When MnGe3S2Se2 (space group Imm2) is calculated with GGA-PBE, the volume of the conventional unit cell (16 atoms) is 332.5 Å³ and the volume per atom is 20.78 Å³.
We ran GGA-PBEsol on Ta6AuCu (space group Pm-3) and found that its unit cell volume (8 atoms) is 134.9 Å³.
We ran r²SCAN+U on Mn2VO6 (space group P-421m) and found that its volume of the conventional unit cell is 170.5 Å³ and its number of atoms in the cell is 18.
We ran PET-OMAD-S (machine-learned potential) on CsKNaAu3Bi2 (space group R3m) and found that its unit cell volume (hexagonal axes) is 722.2 Å³, its number of atoms in the cell is 24 and its volume per atom is 30.09 Å³.
We ran GGA-PBEsol on Ca2AgPd3Al4 (space group P-4m2) and found that its unit cell volume (10 atoms) is 189.3 Å³.
We ran rev-vdW-DF2 on gamma-GeTe (space group Pnma) and found that its volume of the conventional unit cell (8 atoms) is 216.0 Å³.
We ran GGA-PBEsol on ordered Hf0.5Ti0.5O2 (space group I-4m2) and found that its cell volume V (12 atoms) is 151.5 Å³ and its volume per atom is 12.63 Å³.
We ran rVV10 on ZnSb2S (space group R3m) (remark: doubtful: it relaxed to a cell whose proportions differ from the given one's by over 8%) and found that its cell volume V (hexagonal axes) is 343.0 Å³ and its number of formula units Z is 3.